At the DFT-r2SCAN level, Ag3 Ca1 Ge2 [Immm] shows a worst-axis resistivity scaling figure of merit ρ0 × λ of 24.5 ×10⁻¹⁶ Ω m².